Calculated properties

Cu<sub>4</sub>Zn<sub>4</sub>AsP<sub>3</sub> in P-43m, cubic
functional: r2SCAN+rVV10
cell volume: 181.3 Å³
number of formula units Z: 1
volume per atom: 15.11 Å³

FeCoB2 in Amm2
functional: DFT-LDA
remark: doubtful
volume of the unit cell: 59.46 Å³
number of formula units Z: 2

Zr<sub>2</sub>Co<sub>3</sub>Ga in R-3m, rhombohedral
functional: r2SCAN meta-GGA
cell volume V (hexagonal axes): 265.5 Å³
number of atoms in the cell: 18

NaLi<sub>2</sub>BP<sub>2</sub>O<sub>8</sub> in P-1, triclinic
functional: r2SCAN+rVV10
unit cell volume: 289.0 Å³
number of formula units Z: 2